DFT results

At the r2SCAN+rVV10 level, europium-151 Mössbauer spectra of Ga2Eu3As4 (C2/c, #15) shows a mean isomer shift against EuF3 of -10.4 mm/s.

At the DFT (r2SCAN) level, europium-151 Mössbauer spectra of Eu2SiN3 (Cmce, #64) shows a mean isomer shift against EuF3 of -5.2 mm/s.